At the r2SCAN meta-GGA level, AgIn₅Te₈ [#111] shows a high-frequency dielectric constant ε∞ (r2SCAN) of 9.36. According to r2SCAN meta-GGA, Be₄CdTe₅ [#119] has a high-frequency dielectric constant ε∞ (r2SCAN) of 7.10.